Calculated properties

When Sr4CrNb3O12 (Im-3m) is calculated with r2SCAN+U, the states at the Fermi level is 0.19 per eV per atom.

We ran r2SCAN on La2IrPt4Ga3 (P-4m2) and found that its states at the Fermi level is 0.71 per eV per atom.

We ran r2SCAN on tetragonal InYb<sub>2</sub>Ge<sub>2</sub> (P4/mbm) and found that its states at the Fermi level is 0.88 per eV per atom.

We ran r2SCAN on monoclinic OsPb<sub>2</sub>SrO<sub>6</sub> (P2<sub>1</sub>/c) and found that its states at the Fermi level is 0.23 per eV per atom.